Simulation summary

[r2SCAN+U] Cu4FeGa3Rh2O11 (P3m1): cell volume V = 236.7 Å³, number of atoms in the cell = 21
[MACE-MPA-0 (machine-learned potential)] TiFeO3 (No. 155): unit cell volume (hexagonal axes, 30 atoms) = 330.4 Å³
[r²SCAN] Be3WN4 (No. 121): unit cell volume = 143.4 Å³, number of atoms in the cell = 16, volume per atom = 8.960 Å³
[r2SCAN+rVV10] TiCoZn (No. 63): unit cell volume (12 atoms) = 157.3 Å³
[r²SCAN] Rh2InSn2 (Pmmn): unit cell volume = 194.0 Å³, number of atoms in the cell = 10, volume per atom = 19.40 Å³
[SevenNet-l3i5 (machine-learned potential)] HgMnPd (No. 129) (remark: not the ground state; doubtful: it relaxed to a cell whose proportions differ from the given one's by over 8%): volume of the conventional unit cell = 97.94 Å³, number of atoms in the cell = 6, volume per atom = 16.32 Å³
[HSE06] Ba4LiAg3Cu4As8 (No. 121): volume of the conventional unit cell (40 atoms) = 854.9 Å³
[PBE] Li3CrGe2 (No. 15): cell volume (24 atoms) = 363.6 Å³